We ran r2SCAN+rVV10 on cubic Ni₂Zn₃Sn in Fd-3m, #227 and found that its unit cell volume (Z = 16) is 1374 Å³.
When orthorhombic EuPd₂Ga in Cmcm, #63 is calculated with r2SCAN meta-GGA, the unit cell volume is 312.5 Å³ and the number of atoms in the cell is 16.
When rhombohedral Cu₃MgFe₂O₈ in R-3m, #166 is calculated with r2SCAN+U, the unit cell volume (hexagonal axes) is 428.0 Å³ and the number of atoms in the cell is 42.
We ran r2SCAN meta-GGA on monoclinic Ba₈CuIn₂ in C2/m, #12 and found that its unit cell volume (Z = 2) is 991.3 Å³.
When Cu2ThBr6 in P-31m is calculated with BEEF-vdW, the unit cell volume (9 atoms) is 278.3 Å³.
We ran MACE-MPA-0 (machine-learned potential) on Ga3Al3N5As in Cm and found that its unit cell volume (Z = 2) is 307.2 Å³ and its volume per atom is 12.80 Å³.
When trigonal LaGaGeI in P-3m1, #164 is calculated with r2SCAN+D4, the unit cell volume is 238.3 Å³ and the number of formula units Z is 2.
We ran DFT (PBEsol) on RbSrRhF6 in P312 and found that its unit cell volume (Z = 1) is 153.3 Å³ and its volume per atom is 17.03 Å³.
We ran DFT (PBEsol) on orthorhombic InAuSb₂ in Cmmm, #65 and found that its unit cell volume (8 atoms) is 204.0 Å³.
When monoclinic Cd₂P₃I in C2/c, #15 is calculated with r2SCAN+rVV10, the unit cell volume is 571.4 Å³ and the number of atoms in the cell is 24.
We ran DFT (PBEsol) on monoclinic ordered Sc₀.₂₅In₀.₂₅Ga₀.₅N in P2/m, #10 and found that its unit cell volume is 85.22 Å³ and its number of atoms in the cell is 8.
We ran r2SCAN+rVV10 on monoclinic Cu₂PuBr₆ in P2₁/c, #14 and found that its unit cell volume is 506.0 Å³ and its number of formula units Z is 2.